Calculated properties

We ran DFT (r2SCAN) on LaNi2AsN (Cmcm) and found that its La 5d orbital occupancy per atom is 1.8, its occupied La 5d band centre relative to EF is -2.89 eV, its La 4f orbital occupancy per atom is 0.2, its occupied La 4f band centre relative to EF is -1.84 eV, its Ni 3d orbital occupancy per atom is 8.8 and its occupied Ni 3d band centre relative to EF is -2.09 eV.
When Ba3Ag2Ga4 (C2/m) is calculated with DFT (r2SCAN), the Ba 5p orbital occupancy per atom is 6.0, the occupied Ba 5p band centre relative to EF is -13.87 eV, the Ag 4d orbital occupancy per atom is 9.8, the occupied Ag 4d band centre relative to EF is -4.99 eV, the Ga 4s orbital occupancy per atom is 1.4 and the occupied Ga 4s band centre relative to EF is -6.09 eV.